Simulation summary

## Ca2NiPd2 in Cmce
r2SCAN results
heat of formation: -0.51 eV atom⁻¹

## Li₂FeV(PO₄)₂ in P2₁/m
r²SCAN+U results
average Bader volume per Li atom: 3.1 Å³
average Bader volume per Fe atom: 10.1 Å³
average Bader volume per V atom: 10.7 Å³
average Bader volume per P atom: 2.8 Å³
average Bader volume per O atom: 14.2 Å³